{"formula": "PbZrCSe", "sg": "#160", "xc": "DFT-LDA", "unit cell volume (hexagonal axes) [Å³]": 263.5, "number of atoms in the cell": 12}
{"formula": "Ti2NiB2", "sg": "P4/mbm", "xc": "TPSS", "unit cell volume [Å³]": 102.9, "number of atoms in the cell": 10}
{"formula": "HgBiS2", "sg": "P3m1", "xc": "rev-vdW-DF2", "unit cell volume [Å³]": 125.3, "number of atoms in the cell": 4}
{"formula": "CdAl3SiP5", "sg": "P21", "xc": "DFT (r2SCAN)", "unit cell volume [Å³]": 832.8, "number of formula units Z": 4}
{"formula": "Ti3Ag2Ga", "sg": "P4/mmm", "xc": "DFT (r2SCAN)", "unit cell volume (Z = 1) [Å³]": 98.01, "volume per atom [Å³]": 16.33}
{"formula": "TiSBr", "sg": "#59", "xc": "rev-vdW-DF2", "unit cell volume (6 atoms) [Å³]": 127.9}
{"formula": "TaVNi", "sg": "#63", "xc": "DFT (r2SCAN)", "unit cell volume [Å³]": 333.1, "number of atoms in the cell": 24}
{"formula": "kullerudite (nickel diselenide)", "xc": "DFT (r2SCAN)", "unit cell volume [Å³]": 112.0, "number of formula units Z": 2, "volume per atom [Å³]": 18.67}
{"formula": "Hf3Ru4Bi", "sg": "#229", "xc": "r²SCAN+rVV10", "unit cell volume (16 atoms) [Å³]": 270.4}
{"formula": "AuGaS2", "sg": "#122", "xc": "DFT (PBEsol)", "remark": "doubtful: two programs disagree under PBEsol", "unit cell volume [Å³]": 338.4, "number of formula units Z": 4, "volume per atom [Å³]": 21.15}
{"formula": "VNi6Si", "sg": "P4/mmm", "xc": "PET-OMat-S (machine-learned potential)", "unit cell volume [Å³]": 87.54, "number of formula units Z": 1, "volume per atom [Å³]": 10.94}
{"formula": "In3PAsSb", "sg": "Cm", "xc": "DFT (PBEsol)", "unit cell volume [Å³]": 347.7, "number of formula units Z": 2}